Calculated properties

Crystal	Symmetry	Functional	Remark	Result
MgZnSe2	P1, no. 1	DFT-PBEsol	-	unit cell volume 388.2 Å³; number of formula units Z 4; volume per atom 24.26 Å³
ScMn6Ga6	Amm2	DFT-r2SCAN	-	unit cell volume 400.4 Å³; number of formula units Z 2; volume per atom 15.40 Å³
Ga3NPAs	P3m1, no. 156	DFT (LDA)	-	cell volume V 106.3 Å³; number of atoms in the cell 6
HgAs2	Fmmm, no. 69	DFT-r2SCAN	doubtful: two programs disagree under PBEsol	cell volume V 307.8 Å³; number of formula units Z 4
Mg2ZrTiO6	R3	DFT-PBEsol	-	unit-cell volume (hexagonal axes) 647.2 Å³; number of formula units Z 6
Sc4P3Bi	Pm-3m, no. 221	DFT-r2SCAN	-	volume of the unit cell 168.1 Å³; number of formula units Z 1; volume per atom 21.01 Å³
LaLuO3	P3m1	MACE-MPA-0 (machine-learned potential)	-	unit-cell volume 73.37 Å³; number of formula units Z 1
Co2MnFe6	R-3, no. 148	DFT-HSE06	doubtful	cell volume V (hexagonal axes, Z = 3) 339.5 Å³; volume per atom 12.57 Å³
Y5SbBi4	I4/m, no. 87	vdW-DF3-opt1	-	cell volume (Z = 2) 603.1 Å³; volume per atom 30.15 Å³
zinc tin antimonide	P-4m2, no. 115	r²SCAN+rVV10	-	volume of the conventional unit cell (Z = 1) 124.2 Å³
Ni3Ta	Pm-3m, no. 221	DFT-r2SCAN	-	cell volume 48.56 Å³; number of atoms in the cell 4; volume per atom 12.14 Å³
NbZrSnO6	P3m1	DFT-PBE	-	volume of the unit cell (9 atoms) 102.8 Å³
Zn2VO9As2	Cc, no. 9	r²SCAN+U+rVV10	-	unit cell volume 762.7 Å³; number of formula units Z 4
ZnSrGe2O6	R-3, no. 148	MACE-MPA-0 (machine-learned potential)	-	unit-cell volume (hexagonal axes, Z = 3) 410.4 Å³
Al2NiBe2GeO8	P21/m, no. 11	r²SCAN+U	-	volume of the unit cell 239.4 Å³; number of atoms in the cell 28
niobium mononitride	I41md, no. 109	DFT-r2SCAN	-	unit cell volume 86.95 Å³; number of atoms in the cell 8
TaI3Br	C2/m, no. 12	r²SCAN+rVV10	-	unit-cell volume (Z = 4) 685.2 Å³
ordered Na0.5Li0.5SrH3	Fm-3m, no. 225	r²SCAN+rVV10	-	unit cell volume 483.6 Å³; number of atoms in the cell 40
tribarium tungstate	R-3, no. 148	DFT-r2SCAN	-	unit cell volume (hexagonal axes) 509.1 Å³; number of atoms in the cell 30; volume per atom 16.97 Å³
HfCo2ZnO6	C2/m, no. 12	r²SCAN+U	-	cell volume V 836.0 Å³; number of formula units Z 8
AlSbO3	Pm-3m, no. 221	PBEsol+D3(BJ)	-	unit-cell volume (Z = 1) 50.36 Å³
PbAlLa	I41md, no. 109	DFT-r2SCAN	-	unit-cell volume 337.2 Å³; number of formula units Z 4
GaInSeS	Pm, no. 6	DFT-HSE06	doubtful: the cell may not be fully relaxed	volume of the unit cell 242.6 Å³; number of formula units Z 2; volume per atom 30.33 Å³
Al4Pt2Mo	R-3m, no. 166	DFT-HSE06	-	unit cell volume (hexagonal axes, Z = 3) 325.8 Å³; volume per atom 15.51 Å³
Ba3VB3O9	R-3, no. 148	r²SCAN+U	-	unit cell volume (hexagonal axes) 1278 Å³; number of atoms in the cell 96; volume per atom 13.31 Å³
MgAg2SiO4	C2/m, no. 12	DFT-r2SCAN	-	unit cell volume (Z = 2) 178.9 Å³; volume per atom 11.18 Å³
InPtLa	P-62m, no. 189	DFT-r2SCAN	-	unit-cell volume 216.1 Å³; number of formula units Z 3
Cs3InF6	Fm-3m	DFT-r2SCAN	-	cell volume 920.4 Å³; number of formula units Z 4; volume per atom 23.01 Å³
Al3In2P5	R3m, no. 160	DFT-PBE	-	unit-cell volume (hexagonal axes) 688.4 Å³; number of formula units Z 3
Na2BaGeSSe3	Cmm2, no. 35	PET-OMAD-S (machine-learned potential)	-	unit cell volume 821.2 Å³; number of atoms in the cell 32
V2HfB6	P6/mmm, no. 191	MS2	-	cell volume 76.68 Å³; number of atoms in the cell 9
GaAlAs2	Cm, no. 8	DFT-PBEsol	-	unit-cell volume 184.0 Å³; number of formula units Z 2; volume per atom 22.99 Å³